{"formula": "Bi2HgRb2Cs2", "sg": "R-3m, No. 166", "case": "(11-20) facet, 9.5 Å thick film", "xc": "DFT (PBEsol)", "surface ionization energy [eV]": 2.84}
{"formula": "MnOF2", "sg": "P21/c, No. 14", "case": "(100) facet, terminated by F over Mn, from the bulk band edges", "xc": "HSE06 hybrid DFT", "surface ionization energy [eV]": 6.68}
{"formula": "InZn2AgTe4", "sg": "I-42m, No. 121", "case": "(001) facet, terminated by a half-occupied layer of Zn over 2 Te, from the bulk band edges", "xc": "HSE06 hybrid DFT", "surface ionization energy [eV]": 5.31}
{"formula": "CdPb2O2Cl2", "sg": "C2/m, No. 12", "case": "(20-3) facet, terminated by Cl over O, from the bulk band edges", "xc": "r2SCAN+rVV10", "surface ionization energy [eV]": 6.40}
{"formula": "InSb3O6", "sg": "P21/c, No. 14", "case": "(100) facet", "xc": "r2SCAN+rVV10", "surface ionization energy [eV]": 6.29}
{"formula": "ordered Mg0.5Zn0.5S", "sg": "Pmc21, No. 26", "case": "(010) facet, 13.5 Å thick film", "xc": "r2SCAN meta-GGA", "surface ionization energy [eV]": 6.29}
{"formula": "AgLaSe2", "sg": "P21/c, No. 14", "case": "(102) facet", "xc": "r2SCAN meta-GGA", "surface ionization energy [eV]": 4.73}
{"formula": "C7H14AgF3O3S4Si", "sg": "P21, No. 4", "case": "(10-1) facet, terminated by F over 2 H (out of H4F), a half-occupied layer of H2C4O2, O, H2F (out of H4F), SF, S, C and 2 H, from the bulk band edges", "xc": "HSE06 hybrid DFT", "surface ionization energy [eV]": 6.33}
{"formula": "ScCuBaSeS2", "sg": "Cmcm, No. 63", "case": "(011) facet, terminated by Cu over SeS, from the bulk band edges", "xc": "HSE06 hybrid DFT", "surface ionization energy [eV]": 5.51}
{"formula": "C16H12NiO12", "sg": "P-1, No. 2", "case": "(102) facet, terminated by H over a half-occupied layer of H, O, O and CO2, from the bulk band edges", "xc": "HSE06 hybrid DFT", "surface ionization energy [eV]": 6.54}
{"formula": "InCuS2", "sg": "R3m, No. 160", "case": "(11-20) facet, 7.8 Å thick film", "xc": "r2SCAN+D4", "surface ionization energy [eV]": 4.92, "lab value": "InCuS2 (I-42d): surface ionisation energy 5.05 eV"}
{"formula": "MgBaH4", "sg": "Cmcm, No. 63", "case": "(001) facet, terminated by a half-occupied layer of H over BaMgH, from the bulk band edges", "xc": "r2SCAN meta-GGA", "surface ionization energy [eV]": 4.59}